Calculated properties

When 1L molybdenum ditelluride on an aluminum (100) electrode is calculated with r²SCAN+rVV10 with HSE06 band edges (remark: this method failed a lab check: a barrier's change between two contacts, against spectra), the n-type Schottky barrier height is 0.667 eV and the p-type Schottky barrier height is 0.709 eV.

We ran r²SCAN+rVV10 with HSE06 band edges on nickel monoaluminide (110) in contact with titanium dioxide (101) (anatase type) and found that its n-type Schottky barrier height is 0.13 eV.

When monolayer MoS2 on Ru(11-20) is calculated with r²SCAN+rVV10 with HSE06 band edges (remark: the sheet didn't stay whole; this method failed a lab check: a barrier's change between two contacts, against spectra), the n-type Schottky barrier height is 0.962 eV and the p-type Schottky barrier height is 1.12 eV.

We ran r²SCAN+rVV10 with HSE06 band edges on a film of lithium (100) (Im-3m) on calcium oxide (100) (Fm-3m) (remark: this method failed a lab check: a barrier's change between two metals on one substrate) and found that its n-type Schottky barrier height is 0.885 eV and its p-type Schottky barrier height is 4.43 eV.

When the tantalum disulfide/3C-SiC (110) contact is calculated with r²SCAN with HSE06 band edges (remark: this method failed its lab check), the n-type Schottky barrier height is -0.24 eV and the p-type Schottky barrier height is 2.46 eV.

When 1L zirconium diselenide on a ruthenium aluminide (110) electrode is calculated with r²SCAN+rVV10 with HSE06 band edges (remark: this method failed a lab check: a barrier's change between two contacts, against spectra), the n-type Schottky barrier height is 0.355 eV and the p-type Schottky barrier height is 0.687 eV.

When 1L gallium(II) sulfide on a CuZn (110) electrode is calculated with r²SCAN+rVV10 with HSE06 band edges (remark: this method failed a lab check: a barrier's change between two contacts, against spectra), the n-type Schottky barrier height is 0.868 eV and the p-type Schottky barrier height is 2.407 eV.

We ran r²SCAN+rVV10 with HSE06 band edges on a film of praseodymium (0001) (P63/mmc) on boron phosphide (111)B (F-43m) (remark: this method failed a lab check: a barrier's change between two metals on one substrate; 4f levels left out) and found that its n-type Schottky barrier height is 0.46 eV and its p-type Schottky barrier height is 1.49 eV.

We ran r²SCAN+rVV10 with HSE06 band edges on a film of yttrium phosphide (100) (Fm-3m) on Ga2AsP (001) (P-4m2) [zincblende (100)] (remark: this method failed a lab check: a barrier's change between two metals on one substrate) and found that its n-type Schottky barrier height is 1.71 eV and its p-type Schottky barrier height is 0.05 eV.

When a film of tungsten carbide (10-10) (P-6m2) on HoNiSb (100) (F-43m) is calculated with r²SCAN+rVV10 with HSE06 band edges (remark: this method failed a lab check: a barrier's change between two metals on one substrate; 4f levels left out), the n-type Schottky barrier height is 0.39 eV and the p-type Schottky barrier height is 0.02 eV.

When the vanadium phosphide/cadmium sulfide (0001) contact is calculated with r²SCAN with HSE06 band edges (remark: this method failed its lab check), the n-type Schottky barrier height is 0.38 eV and the p-type Schottky barrier height is 1.79 eV.

When a film of PtCoO2 (01-12) (R-3m) on Ag2SiS3 (001) (P21/c) is calculated with r²SCAN+rVV10 with HSE06 band edges (remark: this method failed a lab check: a barrier's change between two metals on one substrate), the n-type Schottky barrier height is 1.37 eV and the p-type Schottky barrier height is 1.13 eV.

We ran r²SCAN with HSE06 band edges on the ZrAg/diamond (110) contact (remark: this method failed its lab check) and found that its n-type Schottky barrier height is 4.26 eV and its p-type Schottky barrier height is 1.04 eV.

We ran r²SCAN with HSE06 band edges on CaMg2 on 6H-SiC(0001) (remark: this method failed its lab check) and found that its n-type Schottky barrier height is 1.01 eV and its p-type Schottky barrier height is 1.90 eV.

When Ru(0001) on YOF(0001) (rhombohedral oxyfluoride structure) is calculated with r²SCAN+rVV10 with HSE06 band edges, the n-type Schottky barrier height is 2.95 eV.

When CuZn(110) on BeAl2O4(100) (olivine structure) is calculated with r²SCAN+rVV10 with HSE06 band edges, the n-type Schottky barrier height is 4.39 eV.

We ran r²SCAN+rVV10 with HSE06 band edges on a film of magnesium (10-11) (P63/mmc) on chromium disilicide (10-10) (P6222) (remark: this method failed a lab check: a barrier's change between two metals on one substrate) and found that its n-type Schottky barrier height is 1.04 eV and its p-type Schottky barrier height is 0.343 eV.

We ran r²SCAN+rVV10 with HSE06 band edges on Fm-3m Au(110) on Fddd SrN6(011) (remark: this method failed a lab check: a barrier's change between two metals on one substrate) and found that its n-type Schottky barrier height is 1.99 eV and its p-type Schottky barrier height is 2.93 eV.

When a film of VTc (100) (Pm-3m) on germanium (100) (Fd-3m) is calculated with r²SCAN+rVV10 with HSE06 band edges (remark: this method failed a lab check: a barrier's change between two metals on one substrate), the n-type Schottky barrier height is 0.76 eV and the p-type Schottky barrier height is -0.09 eV.

We ran r²SCAN+rVV10 with HSE06 band edges on a film of niobium phosphide (101) (I41md) on lead sesquioxide (10-1) (P21/c) (remark: this method failed a lab check: a barrier's change between two metals on one substrate) and found that its n-type Schottky barrier height is 0.0852 eV and its p-type Schottky barrier height is 1.90 eV.

When a film of vanadium diboride (10-11) (P6/mmm) on chromia (10-11) (R-3c) is calculated with r²SCAN+rVV10 with HSE06 band edges (remark: this method failed a lab check: a barrier's change between two metals on one substrate), the n-type Schottky barrier height is 2.04 eV and the p-type Schottky barrier height is 2.50 eV.

We ran r²SCAN with HSE06 band edges on the V3B2/c-BN (001) contact (remark: this method failed its lab check) and found that its n-type Schottky barrier height is 3.12 eV and its p-type Schottky barrier height is 2.66 eV.

We ran r²SCAN with HSE06 band edges on the Zr5Si3/Ga2AsP (001) contact (remark: this method failed a lab check: a barrier's change between two contacts on one III–V crystal; this method failed a lab check: a barrier's change between two nitrides or other such compounds on Si or Ge) and found that its n-type Schottky barrier height is 0.901 eV and its p-type Schottky barrier height is 0.906 eV.

We ran r²SCAN with HSE06 band edges on the tantalum disilicide/aluminum arsenide (001) contact (remark: this method failed a lab check: a barrier's change between two contacts on one III–V crystal; this method failed a lab check: a barrier's change between two nitrides or other such compounds on Si or Ge) and found that its n-type Schottky barrier height is 0.839 eV and its p-type Schottky barrier height is 1.15 eV.